DFT results

## melt-quenched amorphous hafnium barium lanthanum oxide (Ba/(Hf+Ba+La) = 0.39, La/(Hf+Ba+La) = 0.06)
r2SCAN+rVV10 results
remark: a learned potential made the glass
vibrational entropy at 300 K: 3.03 k_B per atom
zero-point energy: 56.6 meV/atom

## Ga4Ir4Sr3 [I-43m]
DFT-r2SCAN results
energy above hull: 1 meV/atom
cohesive energy: 4.74 eV/atom
states at Fermi level: 0.50 per eV per atom
unenhanced Sommerfeld coefficient: 13.0 mJ/(mol K²)
density: 9.35 g/cm³
formation energy with spin-orbit coupling: -0.625 eV/atom